Computed values

Formula & Space group & Functional & Remark & Result & measured \\
\hline
orthorhombic MnSrBaSe$_{3}$ & #63 & r2SCAN+rVV10 & elastically unstable & mass density 4.83 g/cm3 & - \\
hexagonal FeMn$_{3}$Ti$_{2}$ & #194 & r2SCAN & - & mass density 6.65 g/cm3; cohesive energy of the solid 4.05 eV/atom; D(E$_{F}$) 0.70 per eV per atom & - \\
tetragonal Sn$_{5}$SeS$_{4}$ & #139 & r2SCAN+rVV10 & - & mass density 5.38 g/cm3 & - \\
trirutile-type Ta$_{2}$NiO$_{6}$ & - & r2SCAN+rVV10 & - & mass density 8.52 g/cm3; decomposition energy ΔE$_{d}$ (compound minus competing phases) -31 meV atom⁻¹; cohesive energy of the solid 7.04 eV/atom & - \\
tetragonal GaTi$_{2}$ & #139 & r2SCAN & - & mass density 5.66 g/cm3; cohesive energy of the solid 4.46 eV/atom; D(E$_{F}$) 0.569 per eV per atom & - \\
monoclinic NaMn$_{2}$P$_{3}$O$_{11}$ & #15 & r2SCAN & - & mass density 3.39 g/cm3; decomposition energy ΔE$_{d}$ (compound minus competing phases) 15 meV atom⁻¹; cohesive energy of the solid 5.20 eV/atom & - \\
tetragonal InBi$_{2}$O$_{6}$ & #136 & r2SCAN & - & mass density 8.28 g/cm3; decomposition energy ΔE$_{d}$ (compound minus competing phases) 41 meV atom⁻¹; cohesive energy of the solid 3.88 eV/atom; D(E$_{F}$) 0.18 per eV per atom & - \\
rhombohedral Fe$_{5}$VSi$_{2}$ & #166 & r2SCAN & - & mass density 7.40 g/cm3 & - \\
Ba4AgZn & P4/mmm & r2SCAN+rVV10 & - & mass density 4.69 g/cm3 & - \\
In2NbVO8 & P2 & PBEsol & - & mass density 6.050 g/cm3; mean distance to the closest neighbouring atom 1.893 Å; unit cell dimension a 4.792 Å; unit-cell parameter b 5.715 Å; lattice parameter c 5.028 Å; β (conventional cell) 91.59 degrees & - \\
orthorhombic Mo$_{2}$SnO$_{7}$ & #52 & r2SCAN+rVV10 & - & mass density 6.06 g/cm3; decomposition energy ΔE$_{d}$ (compound minus competing phases) 62 meV atom⁻¹; cohesive energy of the solid 5.56 eV/atom; D(E$_{F}$) 0.28 per eV per atom & - \\
orthorhombic AgAsSe & #62 & r2SCAN & - & mass density 5.66 g/cm3; decomposition energy ΔE$_{d}$ (compound minus competing phases) 29 meV atom⁻¹; cohesive energy of the solid 2.84 eV/atom; D(E$_{F}$) 0.08 per eV per atom & - \\
non-crystalline Al$_{0.85}$W$_{0.15}$O$_{x}$ & - & r2SCAN+rVV10 & a learned potential made the glass & ρ 4.073 g/cm3; Young's modulus (Y) 126.050 GPa; avg. CN of cations 4.668; mean bond length 1.811 Å; ΔE$_{form}$ -2.998 eV/atom & - \\
monoclinic Sc$_{3}$O$_{2}$S$_{2}$ & #12 & r2SCAN & - & mass density 3.45 g/cm3; decomposition energy ΔE$_{d}$ (compound minus competing phases) 64 meV atom⁻¹; cohesive energy of the solid 6.30 eV/atom; D(E$_{F}$) 0.40 per eV per atom & - \\
tetragonal RhCo$_{2}$YB & #123 & r2SCAN & - & mass density 7.97 g/cm3 & - \\
monoclinic Ni$_{3}$PdTi$_{2}$ZrP$_{4}$ & #6 & r2SCAN & - & mass density 6.319 g/cm3; mean distance to the closest neighbouring atom 2.334 Å; unit cell dimension a 6.182 Å; unit-cell parameter b 3.640 Å; lattice parameter c 6.930 Å; β (conventional cell) 91.11 degrees & - \\
HfSnMoTe6 & C2/m & r2SCAN+rVV10 & - & mass density 7.15 g/cm3; decomposition energy ΔE$_{d}$ (compound minus competing phases) 113 meV atom⁻¹; cohesive energy of the solid 3.85 eV/atom & - \\
NiGaTe2 & P-6m2 & r2SCAN+rVV10 & - & mass density 6.49 g/cm3; decomposition energy ΔE$_{d}$ (compound minus competing phases) 43 meV atom⁻¹; cohesive energy of the solid 3.53 eV/atom; D(E$_{F}$) 0.33 per eV per atom & - \\
HfTaIr6B8 & P-6 & r2SCAN & - & mass density 15.38 g/cm3; decomposition energy ΔE$_{d}$ (compound minus competing phases) 80 meV atom⁻¹; cohesive energy of the solid 7.11 eV/atom; D(E$_{F}$) 0.26 per eV per atom & - \\
monoclinic NiAg$_{3}$F$_{6}$ & #14 & r2SCAN+U & - & mass density 6.16 g/cm3; decomposition energy ΔE$_{d}$ (compound minus competing phases) 12 meV atom⁻¹ & - \\
Au4In3Sn & Pmm2 & r2SCAN & - & mass density 12.2 g/cm3 & - \\
non-crystalline Te$_{0.64}$Si$_{0.21}$Sb$_{0.15}$ & - & r2SCAN+rVV10 & a learned potential made the glass & ρ 4.92 g/cm3 & - \\
Ba2PdAl & R3m & r2SCAN+rVV10 & - & mass density 4.44 g/cm3 & - \\
amorphous Si86Ti14 oxide & - & r2SCAN+rVV10 & a learned potential made the glass & ρ 2.372 g/cm3; Young's modulus (Y) 62.384 GPa; avg. CN of cations 4.020; mean bond length 1.650 Å; ΔE$_{form}$ -3.003 eV/atom & - \\
orthorhombic PdRbCsSe$_{2}$ & #44 & HSE06 & - & mass density 5.100 g/cm3; mean distance to the closest neighbouring atom 2.936 Å & - \\
non-crystalline Ga$_{0.61}$Si$_{0.24}$In$_{0.08}$Zn$_{0.07}$O$_{x}$ & - & r2SCAN+rVV10 & a learned potential made the glass & ρ 4.495 g/cm3; Young's modulus (Y) 94.295 GPa; avg. CN of cations 4.469; mean bond length 1.866 Å; ΔE$_{form}$ -2.210 eV/atom & - \\
ZnFeAuSe3 & Pmn21 & r2SCAN+rVV10 & - & mass density 6.82 g/cm3; cohesive energy of the solid 3.48 eV/atom & - \\
non-crystalline silicon aluminum yttrium lanthanum oxynitride (Si$_{0.6}$Al$_{0.26}$Y$_{0.08}$La$_{0.06}$O$_{1.643}$N$_{0.105}$) & - & a learned potential & - & ρ 2.928 g/cm3; atomic number density ρ$_{0}$ 72.234 atoms/nm³; cation coordination number (average) 4.425 & - \\
Pd6CoAl2 & Fmmm & r2SCAN & - & mass density 9.755 g/cm3; mean distance to the closest neighbouring atom 2.552 Å; unit cell dimension a 4.053 Å; unit-cell parameter b 10.35 Å; lattice parameter c 12.20 Å; mean bond length between the Co site and its 12 nearest neighbours 2.663 Å & - \\
ThAsTe & P4/nmm & r2SCAN+rVV10 & - & mass density 8.78 g/cm3; decomposition energy ΔE$_{d}$ (compound minus competing phases) 11 meV atom⁻¹; cohesive energy of the solid 5.31 eV/atom; D(E$_{F}$) 0.21 per eV per atom & - \\
cubic GaPtLi$_{2}$ & #216 & r2SCAN & - & mass density 8.50 g/cm3; decomposition energy ΔE$_{d}$ (compound minus competing phases) -46 meV atom⁻¹; cohesive energy of the solid 3.61 eV/atom; D(E$_{F}$) 0.33 per eV per atom & - \\
cubic SrN$_{2}$O$_{6}$ & #205 & r2SCAN & - & mass density 3.00 g/cm3; decomposition energy ΔE$_{d}$ (compound minus competing phases) -354 meV atom⁻¹; cohesive energy of the solid 4.33 eV/atom & density 2.98 g/cm³ \\